r2SCAN predicts that F4 Sr1 Zn1 (Cmc2$_1$, no. 36) has an α$_e$ of 4.79, a conduction-band polaron binding energy of 208 meV, an e⁻ polaron eff. mass of 1.9 m₀, a Fröhlich α (holes) of 16.7 and a mean energy of the longitudinal polar phonons of 40 meV.